DFT results

r2SCAN run on Nd2Zr2O7 (space group Fd-3m) finished: vibrational entropy (50 K) = 21 J/(mol K), vibrational entropy (100 K) = 68 J/(mol K), vibrational entropy (200 K) = 165 J/(mol K), vibrational entropy (298 K) = 245 J/(mol K), vibrational entropy (600 K) = 415 J/(mol K), vibrational entropy (1000 K) = 549 J/(mol K)